First-principles data

Q: What does r²SCAN+SOC give for RbRaF6 (Pm-3, cubic) (+2% uniaxial strain along [001], other dimensions held)?
A: The density of electronic states g(E) within roughly 0.2 eV on either side of the Fermi level is 1.376 states/eV per atom, the energy relative to the unstrained structure is 0.921 meV atom⁻¹ and the σ_uniaxial (tensile > 0) is 0.754 GPa.

Task: estimate the LAK result for Cu7Cd (Fm-3m, cubic) (at 5 GPa).
Answer: density of electronic states g(E) within roughly 0.2 eV on either side of the Fermi level 0.291 states/eV per atom